Compound, Symmetry, Method, Electron-phonon coupling constant λ
Ga2 Mg1 Zr2, "P4/mbm, No. 127", linear response in r2SCAN, 0.27
B1 H4 Pd5, "C2/m, No. 12", linear response in PBEsol, 0.44